{"compound": "Ba4SrFeOs2O12", "space_group": "C2/m", "method": "HSE06, harmonic, at constant volume", "heat capacity at 298 K in the harmonic approximation (HSE06) [J/(mol K)]": 408}
{"compound": "Ca3PtP2", "space_group": "Pnma", "method": "HSE06, harmonic, at constant volume", "heat capacity at 298 K in the harmonic approximation (HSE06) [J/(mol K)]": 139.8}
{"compound": "Cr6O11", "space_group": "P-1", "method": "HSE06, harmonic, at constant volume", "heat capacity at 298 K in the harmonic approximation (HSE06) [J/(mol K)]": 296}